Simulation summary

Pd6Zn [R-3m]
functional: r2SCAN meta-GGA
unscreened plasma energy of free electrons: 4.51 eV
least unscreened plasma energy over polarisations: 4.35 eV
plasmonic quality −ε1/ε2 at 633 nm: 0.57
sunlight absorbed by an opaque piece: 30 %
daylight through a 10 nm film: 26 %
width of hyperbolic range: 0.00 eV

Ga₂Ni₃Y [P-62m]
functional: r2SCAN meta-GGA
unscreened plasma energy of free electrons: 3.19 eV
least unscreened plasma energy over polarisations: 3.00 eV
lowest plasmon: 14.47 eV
plasmonic quality −ε1/ε2 at 633 nm: 0.14
sunlight absorbed by an opaque piece: 39 %
daylight through a 10 nm film: 28 %

Ba2Pt4Zn5 [Fmmm]
functional: r2SCAN meta-GGA
unscreened plasma energy of free electrons: 3.05 eV
least unscreened plasma energy over polarisations: 2.10 eV
lowest plasmon: 20.63 eV
plasmonic quality −ε1/ε2 at 633 nm: 0.19
sunlight absorbed by an opaque piece: 41 %
daylight through a 10 nm film: 31 %

AgAuZn4 [F-43m]
functional: r2SCAN meta-GGA
unscreened plasma energy of free electrons: 5.98 eV
lowest plasmon: 10.19 eV
plasmonic quality −ε1/ε2 at 633 nm: 0.09
sunlight absorbed by an opaque piece: 31 %
daylight through a 10 nm film: 10 %
mean interband ε2 from 800 to 2500 nm: 37

Ti₃Zr₃GeSi₂ [P-62m]
functional: r2SCAN meta-GGA
unscreened plasma energy of free electrons: 2.67 eV
least unscreened plasma energy over polarisations: 1.74 eV
lowest plasmon: 17.66 eV
plasmonic quality −ε1/ε2 at 633 nm: 0.30
sunlight absorbed by an opaque piece: 45 %
daylight through a 10 nm film: 33 %

Mg2Ag2Ga [Cmc21]
functional: r2SCAN meta-GGA
unscreened plasma energy of free electrons: 5.79 eV
least unscreened plasma energy over polarisations: 4.88 eV
lowest plasmon: 10.84 eV
plasmonic quality −ε1/ε2 at 633 nm: 1.0
sunlight absorbed by an opaque piece: 23 %
daylight through a 10 nm film: 21 %

AlGaPt [F-43m]
functional: r2SCAN meta-GGA
unscreened plasma energy of free electrons: 8.35 eV
lowest plasmon: 16.57 eV
plasmonic quality −ε1/ε2 at 633 nm: 3.5
sunlight absorbed by an opaque piece: 19 %
daylight through a 10 nm film: 53 %
mean interband ε2 from 800 to 2500 nm: 21

NbCoTe₂ [P2₁/c]
functional: r2SCAN+rVV10
unscreened plasma energy of free electrons: 1.43 eV
least unscreened plasma energy over polarisations: 0.83 eV
lowest plasmon: 19.17 eV
sunlight absorbed by an opaque piece: 56 %
daylight through a 10 nm film: 29 %
width of hyperbolic range: 0.00 eV

La₄PTe₃ [R-3m]
functional: r2SCAN+rVV10
unscreened plasma energy of free electrons: 3.30 eV
least unscreened plasma energy over polarisations: 2.61 eV
lowest plasmon: 10.49 eV
sunlight absorbed by an opaque piece: 58 %
daylight through a 10 nm film: 72 %
width of hyperbolic range: 0.00 eV

Bi₈Ag₃Ca₄ [P-4m2]
functional: r2SCAN+rVV10
unscreened plasma energy of free electrons: 4.31 eV
least unscreened plasma energy over polarisations: 2.73 eV
lowest plasmon: 12.66 eV
plasmonic quality −ε1/ε2 at 633 nm: 1.4
sunlight absorbed by an opaque piece: 31 %
daylight through a 10 nm film: 53 %

Au₄Pd₃Mg₂ [C2/m]
functional: r2SCAN meta-GGA
unscreened plasma energy of free electrons: 5.82 eV
least unscreened plasma energy over polarisations: 5.40 eV
plasmonic quality −ε1/ε2 at 633 nm: 0.51
sunlight absorbed by an opaque piece: 32 %
daylight through a 10 nm film: 32 %
width of hyperbolic range: 0.00 eV

Cd₇Sc [Cmcm]
functional: r2SCAN meta-GGA
unscreened plasma energy of free electrons: 4.36 eV
least unscreened plasma energy over polarisations: 4.27 eV
lowest plasmon: 8.54 eV
plasmonic quality −ε1/ε2 at 633 nm: 0.39
sunlight absorbed by an opaque piece: 31 %
daylight through a 10 nm film: 17 %

In₅Pt₂Ca₄ [P2/m]
functional: r2SCAN meta-GGA
unscreened plasma energy of free electrons: 4.84 eV
least unscreened plasma energy over polarisations: 4.21 eV
lowest plasmon: 11.39 eV
plasmonic quality −ε1/ε2 at 633 nm: 0.74
sunlight absorbed by an opaque piece: 31 %
daylight through a 10 nm film: 34 %

Pd₂YO₄ [I4₁/a]
functional: r2SCAN meta-GGA
unscreened plasma energy of free electrons: 2.75 eV
least unscreened plasma energy over polarisations: 0.31 eV
sunlight absorbed by an opaque piece: 70 %
daylight through a 10 nm film: 80 %
width of hyperbolic range: 0.80 eV
mean interband ε2 from 800 to 2500 nm: 3.2

AlAg₁₅Mg₄ [P4/mmm]
functional: r2SCAN meta-GGA
unscreened plasma energy of free electrons: 7.92 eV
least unscreened plasma energy over polarisations: 7.80 eV
lowest plasmon: 7.32 eV
plasmonic quality −ε1/ε2 at 633 nm: 8.7
sunlight absorbed by an opaque piece: 14 %
daylight through a 10 nm film: 58 %

Sn₆NiCo [C2/m]
functional: r2SCAN meta-GGA
unscreened plasma energy of free electrons: 3.77 eV
least unscreened plasma energy over polarisations: 3.66 eV
lowest plasmon: 14.22 eV
plasmonic quality −ε1/ε2 at 633 nm: 0.32
sunlight absorbed by an opaque piece: 33 %
daylight through a 10 nm film: 17 %

PbPdPr [P-62m]
functional: r2SCAN meta-GGA
unscreened plasma energy of free electrons: 2.51 eV
least unscreened plasma energy over polarisations: 2.11 eV
lowest plasmon: 12.36 eV
plasmonic quality −ε1/ε2 at 633 nm: 0.04
sunlight absorbed by an opaque piece: 44 %
daylight through a 10 nm film: 25 %

ZrHfSc₃ [C2/m]
functional: r2SCAN meta-GGA
unscreened plasma energy of free electrons: 2.52 eV
least unscreened plasma energy over polarisations: 2.10 eV
lowest plasmon: 14.47 eV
plasmonic quality −ε1/ε2 at 633 nm: 0.04
sunlight absorbed by an opaque piece: 43 %
daylight through a 10 nm film: 23 %

molybdenum [Pm-3n]
functional: r2SCAN meta-GGA
unscreened plasma energy of free electrons: 4.86 eV
lowest plasmon: 11.06 eV
plasmonic quality −ε1/ε2 at 633 nm: 0.29
sunlight absorbed by an opaque piece: 30 %
daylight through a 10 nm film: 11 %
mean interband ε2 from 800 to 2500 nm: 76
experiment: Mo (Im-3m): plasma energy 7.5 eV

RhW₅Ta₆ [Immm]
functional: r2SCAN meta-GGA
unscreened plasma energy of free electrons: 5.35 eV
least unscreened plasma energy over polarisations: 4.98 eV
plasmonic quality −ε1/ε2 at 633 nm: 0.18
sunlight absorbed by an opaque piece: 36 %
daylight through a 10 nm film: 20 %
width of hyperbolic range: 0.00 eV

InCu₂Rh₅La₂ [P4/mbm]
functional: r2SCAN meta-GGA
unscreened plasma energy of free electrons: 2.79 eV
least unscreened plasma energy over polarisations: 2.38 eV
lowest plasmon: 10.51 eV
plasmonic quality −ε1/ε2 at 633 nm: 0.16
sunlight absorbed by an opaque piece: 42 %
daylight through a 10 nm film: 26 %

Al₃ZnLi₄ [P-4m2]
functional: r2SCAN meta-GGA
unscreened plasma energy of free electrons: 5.47 eV
least unscreened plasma energy over polarisations: 5.37 eV
lowest plasmon: 1.42 eV
width of clear window above plasmon: 0.00 eV
sunlight absorbed by an opaque piece: 42 %
daylight through a 10 nm film: 17 %

Nb₂Y₂Ge₂C [I4/mmm]
functional: r2SCAN meta-GGA
unscreened plasma energy of free electrons: 3.13 eV
least unscreened plasma energy over polarisations: 3.03 eV
lowest plasmon: 16.99 eV
sunlight absorbed by an opaque piece: 49 %
daylight through a 10 nm film: 30 %
width of hyperbolic range: 0.00 eV

Ga₃In₂Mg₈ [Cmmm]
functional: r2SCAN meta-GGA
unscreened plasma energy of free electrons: 4.82 eV
least unscreened plasma energy over polarisations: 4.53 eV
lowest plasmon: 11.75 eV
plasmonic quality −ε1/ε2 at 633 nm: 0.38
sunlight absorbed by an opaque piece: 31 %
daylight through a 10 nm film: 15 %

Au₄AgLa [F-43m]
functional: r2SCAN meta-GGA
unscreened plasma energy of free electrons: 3.60 eV
lowest plasmon: 9.31 eV
plasmonic quality −ε1/ε2 at 633 nm: 0.22
sunlight absorbed by an opaque piece: 39 %
daylight through a 10 nm film: 30 %
mean interband ε2 from 800 to 2500 nm: 39

SnSc₆P₂S₃ [C2/m]
functional: r2SCAN meta-GGA
unscreened plasma energy of free electrons: 3.60 eV
least unscreened plasma energy over polarisations: 3.13 eV
lowest plasmon: 18.03 eV
sunlight absorbed by an opaque piece: 56 %
daylight through a 10 nm film: 41 %
width of hyperbolic range: 0.00 eV

AuCa₃Sr [P2₁/m]
functional: r2SCAN meta-GGA
unscreened plasma energy of free electrons: 2.72 eV
least unscreened plasma energy over polarisations: 2.37 eV
lowest plasmon: 4.23 eV
width of clear window above plasmon: 0.00 eV
plasmonic quality −ε1/ε2 at 633 nm: 1.4
sunlight absorbed by an opaque piece: 31 %

Ga₆InCa [Pmm2]
functional: r2SCAN meta-GGA
unscreened plasma energy of free electrons: 5.59 eV
least unscreened plasma energy over polarisations: 4.13 eV
lowest plasmon: 12.92 eV
plasmonic quality −ε1/ε2 at 633 nm: 0.65
sunlight absorbed by an opaque piece: 24 %
daylight through a 10 nm film: 12 %

Heusler Co2FeGe [Fm-3m]
functional: r2SCAN meta-GGA
unscreened plasma energy of free electrons: 5.92 eV
lowest plasmon: 1.22 eV
width of clear window above plasmon: 0.08 eV
sunlight absorbed by an opaque piece: 42 %
daylight through a 10 nm film: 13 %
mean interband ε2 from 800 to 2500 nm: 3.3

GaRh₃CaSi [P-6m2]
functional: r2SCAN meta-GGA
unscreened plasma energy of free electrons: 5.57 eV
least unscreened plasma energy over polarisations: 2.97 eV
lowest plasmon: 16.98 eV
plasmonic quality −ε1/ε2 at 633 nm: 0.40
sunlight absorbed by an opaque piece: 36 %
daylight through a 10 nm film: 30 %

Ga₂In₂Ag₇ [C2/m]
functional: r2SCAN meta-GGA
unscreened plasma energy of free electrons: 6.05 eV
least unscreened plasma energy over polarisations: 5.45 eV
lowest plasmon: 9.13 eV
plasmonic quality −ε1/ε2 at 633 nm: 1.3
sunlight absorbed by an opaque piece: 23 %
daylight through a 10 nm film: 26 %

AgPd₂Co [P4/mmm]
functional: r2SCAN meta-GGA
unscreened plasma energy of free electrons: 4.85 eV
least unscreened plasma energy over polarisations: 3.33 eV
plasmonic quality −ε1/ε2 at 633 nm: 0.73
sunlight absorbed by an opaque piece: 30 %
daylight through a 10 nm film: 24 %
width of hyperbolic range: 0.00 eV